compound; symmetry; functional; shortest In–Se bond length [Å]; shortest Sn–Se bond length [Å]
InSn2Se3; Immm; r2SCAN+rVV10; 2.95; 2.95